Simulation summary

r²SCAN run on Ni2HfSi [P63/mmc] (remark: with spin-orbit coupling) finished: ΔE vs. competing phases = 41 meV/atom
r²SCAN run on tetragonal ordered MnHg0.5Cd0.5 [P4/mmm, No. 123] finished: ΔE vs. competing phases = 40 meV/atom, density of states at the Fermi energy = 0.30 per eV per atom
r²SCAN run on monoclinic Pd8Si [C2/m, No. 12] finished: ΔE vs. competing phases = -2 meV/atom, density of states at the Fermi energy = 0.72 per eV per atom
r2SCAN+rVV10 run on Mg3NTe2 [P4/nmm] finished: ΔE vs. competing phases = 69 meV/atom
r²SCAN run on monoclinic B2Cs5O10ScW [P21, No. 4] finished: ΔE vs. competing phases = 4 meV/atom
r2SCAN+rVV10 run on cubic AsPtSc [F-43m, No. 216] (remark: with spin-orbit coupling) finished: ΔE vs. competing phases = 41 meV/atom
r²SCAN run on triclinic B28C3 [P1, No. 1] finished: ΔE vs. competing phases = 77 meV/atom, E_coh per atom = 6.33 eV/atom
r2SCAN+rVV10 run on Ga4GeBi2Te [I-42m] (remark: with spin-orbit coupling) finished: ΔE vs. competing phases = 37 meV/atom
r²SCAN run on monoclinic Cu4Li22O13 [C2/m, No. 12] finished: ΔE vs. competing phases = 25 meV/atom
r²SCAN run on orthorhombic Al18Hf3MgZn2 [Pmm2, No. 25] finished: ΔE vs. competing phases = 45 meV/atom, E_coh per atom = 3.88 eV/atom, density of states at the Fermi energy = 0.32 per eV per atom
HSE06 run on orthorhombic AlBiO3 [Pcca, No. 54] (remark: with spin-orbit coupling) finished: ΔE vs. competing phases = 56 meV/atom
r²SCAN run on triclinic AgCoF6 [P-1, No. 2] finished: ΔE vs. competing phases = -17 meV/atom